| Compound | Space group | Method | Result |
|---|---|---|---|
| Sn3S2Se | Fmmm | DFT-PBE | unit-cell volume (Z = 4) 631.1 Å³; volume per atom 26.29 Å³ |
| Na5AuAs2 | P63/mmc | r2SCAN+rVV10 | unit-cell volume (16 atoms) 388.5 Å³ |
| monoclinic LuTaO<sub>4</sub> (lutetium tantalate) | C2/m, No. 12 | MACE-MPA-0 (machine-learned potential) | unit-cell volume (24 atoms) 360.0 Å³; volume per atom 15.00 Å³ |
| kesterite copper zinc germanium sulfide | - | AM05 | unit-cell volume 292.5 Å³; number of atoms in the cell 16; volume per atom 18.28 Å³ |
| rhombohedral Al1 C2 Li1 O6 | R-3, No. 148 | r2SCAN+rVV10 | unit-cell volume (hexagonal axes) 255.6 Å³; number of atoms in the cell 30 |
| monoclinic Ir2 Pt1 Ru1 Si4 | Pm, No. 6 | DFT (LDA) | unit-cell volume 110.3 Å³; number of atoms in the cell 8 |
| tetragonal CdSiAs<sub>2</sub> (cadmium silicon arsenide) | P-4m2, No. 115 | r2SCAN+rVV10 | unit-cell volume 94.96 Å³; number of formula units Z 1; volume per atom 23.74 Å³ |
| orthorhombic Pt2 Sc2 Sn1 | Immm, No. 71 | DFT-r2SCAN | unit-cell volume (Z = 2) 194.3 Å³ |